Calculated properties

Calculations on Cs3Pb2US6 (C2/m) with r2SCAN+rVV10 yield a unit cell volume of 736.6 Å³ and a number of atoms in the cell of 24.

Calculations on ScPdGa (P-62m) with r²SCAN yield a unit cell volume of 154.4 Å³ and a number of atoms in the cell of 9.